## YSeO$_{3}$F in P2$_{1}$/m, #11, yttrium-site chromium (Cr$_{\mathrm{Y}}$)
r²SCAN with HSE06 band edges results
zero-phonon line (ZPL) for hole capture at q = -1: 3.84 eV
reorganization energy for hole capture by the q = -1 defect: 1.40 eV
avg. phonon energy (h⁺ capture at q = -1): 54 meV
lower-bound Huang-Rhys factor for capture of a hole by the defect with charge -1: 25.7
classical barrier ΔE$_{b}$ for non-radiative hole capture in the -1 charge state: 1.07 eV
E$_{em}$ (radiative h⁺ capture, initial charge -1): 2.45 eV

## H$_{3}$PO$_{4}$ in P2$_{1}$/c, #14
HSE results
computed bandgap: 7.87 eV

## AuK$_{5}$O$_{2}$S in P4/mmm, #123
GGA-PBEsol results
computed E$_{g}$^dir: 1.671 eV

## BeMgSi$_{2}$P$_{4}$ in I$\bar{4}$, #82
GGA-PBEsol results
lowest Γ-point phonon frequency excluding acoustic modes (imaginary reported as negative): 130.8 cm-1

## Os$_{2}$Mn$_{2}$YLaP$_{4}$ in C222, #21
SCAN results
remark: doubtful: it includes the strain energy of another functional's geometry
E$_{form}$: -0.82 eV per atom

## CuHf$_{6}$Sb$_{2}$ in P$\bar{6}$2m, #189
r²SCAN results
Fermi-level density of states: 0.65 per eV per atom

## C$_{17}$H$_{14}$NOP in P$\bar{1}$, #2
r²SCAN+rVV10 results
average volume per atom: 9.9 A^3/atom

## BeSiP$_{2}$ in I$\bar{4}$2d, #122, (110) facet
r²SCAN results
specific surface energy: 1.21 J m⁻²

## FrIn5S8 in C2/m
r²SCAN results
E above hull: 0.0 meV/atom
theoretical density: 5.08 g/cm³
E$_{form}$ (SOC): -0.885 eV per atom

## SrMn3Al9 in C2/m
r²SCAN results
Mn 3d orbital occupancy per atom: 5.8
E$_{F}$-referenced center of mass of the occupied Mn 3d partial DOS: -2.55 eV
Al 3p orbital occupancy per atom: 2.3
E$_{F}$-referenced center of mass of the occupied Al 3p partial DOS: -3.70 eV

## AmFrF$_{6}$ in R$\bar{3}$, #148
r²SCAN results
E above hull: 0.0 meV/atom
theoretical density: 6.03 g/cm³
E$_{form}$ (SOC): -3.225 eV per atom

## cubic CrN
HSE results
computed bandgap: 1.47 eV

## AgCd2AlTe4 in I-42m, (101) surface, ending in half a plane of Ag over Te
r²SCAN+rVV10 results
specific surface energy: 0.44 J m⁻²

## RhSn2 in Fm-3m
GGA-PBEsol results
C$_{44}$: 31.95 GPa
Poisson's ratio (Voigt–Reuss–Hill average): 0.365
polycrystalline P-wave velocity: 4.228 km s⁻¹
shear sound speed (polycrystalline): 1.949 km s⁻¹
Debye temperature from elastic constants: 236.8 K

## InAu$_{2}$Sr$_{6}$ in Immm, #71
r²SCAN results
(ρλ)_max (worst transport axis): 64.0 ×10⁻¹⁶ Ω m²

## LiSrSb in Pnma, holes
r²SCAN+SOC results
remark: The undoped crystal's own electrons and holes change the coefficient by 10 μV/K or more up to 10¹⁸ per cm³ at 900 K, and the second set's often at heavier doping and lower temperature too. Those values hang on the gap, and on giving electrons and holes the same relaxation time. r2SCAN usually makes a gap too narrow. HSE06 gives these bands a gap of 1.01 eV
highest power factor normalised by the relaxation time at 300 K: 3.2 ×10¹⁰ W/(m K² s)
highest power factor normalised by the relaxation time at 600 K: 10 ×10¹⁰ W/(m K² s)
highest power factor normalised by the relaxation time at 900 K: 19 ×10¹⁰ W/(m K² s)

## BeMgSe$_{2}$ in Cm, #8
r²SCAN results
Fröhlich coupling constant α for holes: 1.13
E$_{b}$ (hole polaron): 59 meV
average longitudinal optical (LO) phonon energy: 51 meV

## C17H50Br in P1
r²SCAN, from the optical spectrum results
conduction-electron plasma energy: 0.96 eV

## AuAgPd$_{4}$ in Cmmm, #65
r²SCAN results
elastic stiffness constant C$_{11}$: 193 GPa
elastic stiffness constant C$_{12}$: 146 GPa
elastic stiffness constant C$_{13}$: 152 GPa
elastic stiffness constant C$_{22}$: 196 GPa
elastic stiffness constant C$_{23}$: 145 GPa
elastic stiffness constant C$_{33}$: 194 GPa

## AgSbTe in C2/m, #12
r²SCAN+rVV10 results
N(E$_{F}$) with SOC: 0.20 per eV per atom

## NiCo$_{7}$Si$_{16}$ in Fm$\bar{3}$m, #225
r²SCAN results
unscreened free-carrier plasma energy ħω_p: 5.96 eV
absorptance averaged over the solar spectrum in the opaque limit: 43 %
fraction of daylight transmitted by a 10-nm-thick film: 56 %
average interband contribution to Im(ε) in the 800–2500 nm range: 13

## CuPd$_{4}$As$_{2}$ in P4/mmm, #123
r²SCAN results
interband ε$_{2}$ at 3 eV: 12
interband ε$_{2}$ at 5 eV: 5.7

## AlIn$_{4}$Ti$_{5}$ in P4/mmm, #123, (110) facet
GGA-PBEsol results
work function: 4.15 eV

## Zn$_{2}$Cu$_{8}$Si in C2/m, #12
r²SCAN results
Fermi-level density of states: 0.26 per eV per atom